Simulation summary

Calculations on MgCaSr2 (Imm2) with DFT (r2SCAN) yield a mean Bader basin volume V_Bader of Sr of 31.4 Å^3, a mean Bader basin volume V_Bader of Ca of 42.9 Å^3 and a mean Bader basin volume V_Bader of Mg of 69.1 Å^3.